At the r²SCAN level, Hf2NbB2 (space group P4/mbm, #127) shows a real part ε1 of the complex permittivity for 633 nm light of -3.4 and an imaginary relative permittivity (2nk) at 633 nm of 13.

At the r²SCAN level, SmIrIn (space group P-62m, #189) shows a partial DOS of Sm 5d states at EF per eV and Sm atom of 0.69, a partial DOS of Ir 5d states at EF per eV and Ir atom of 0.53, a partial DOS of In 5s states at EF per eV and In atom of 0.049 and a partial DOS of In 5p states at EF per eV and In atom of 0.65.

According to r²SCAN with HSE06 band edges, N_S in BaAuSF (space group Cmme, #67) has a zero-phonon transition energy for hole capture by the q = -1 defect of 1.27 eV, a lattice relaxation energy for hole capture by the -1 charge state of 0.42 eV, an average phonon energy for hole capture in charge state -1 of 23 meV, a lower bound on the Huang–Rhys factor S for hole capture in charge state -1 of 18.2, a crossing-point barrier for nonradiative multiphonon hole capture by the center in charge state -1 of 0.44 eV and a photoluminescence peak energy for radiative recombination of a valence-band hole with the defect in charge state -1 of 0.86 eV.

At the r²SCAN+rVV10 level, Hg2In2S(10-11) (space group R-3m, #166) shows an E_surf of 0.5 J m-2.

At the r²SCAN level, Cu2Ag2AuZn2 (space group C2/m, #12) shows a Zn 3d orbital occupancy per atom of 10 and a normalized first moment of the occupied Zn 3d projected density of states about EF of -7.78 eV.

At the r²SCAN level, ordered Zr0.5Ti1.5Cu (space group P4mm, #99) shows a cell volume per atom of 16 Å³/atom.

According to r²SCAN, NbFePt14 (space group P4/mmm) has a theoretical energy gap including spin-orbit interaction of 0.00 eV.

At the r²SCAN+rVV10 level, a film of cubic NiAl(110) on chalcopyrite AgAlTe2(110) shows a minimum atom–atom distance between film and substrate of 2.30 Å and a dipole potential step across the interface of 0.48 eV.

At the r²SCAN+rVV10 level, a-Si16.9B10.2P6.8O66.1 (remark: a learned potential made the glass) shows a k_min(300 K) in the Cahill-Pohl model of 0.97 W m-1 K-1, a Cahill-Pohl minimum thermal conductivity at high temperature of 1.1 W m-1 K-1, a speed of sound (longitudinal) of 4.96 km s⁻¹ and a shear wave speed of 3.05 km s⁻¹.

According to r²SCAN, NbWB2 (space group Amm2, #38) has a mean imaginary dielectric constant ε₂ due to interband transitions at wavelengths of 800 to 2500 nm of 34.

According to r²SCAN, LaYNi4 (space group F-43m, #216) has a Ni 3d orbital occupancy per atom of 8.8 and a normalized first moment of the occupied Ni 3d projected density of states about EF of -1.88 eV.

At the r²SCAN level, Cr4AlSi (space group P4/mmm, #123) shows a partial DOS of Cr 3d states at EF per eV and Cr atom of 0.56, a partial DOS of Al 3p states at EF per eV and Al atom of 0.032 and a partial DOS of Si 3p states at EF per eV and Si atom of 0.12.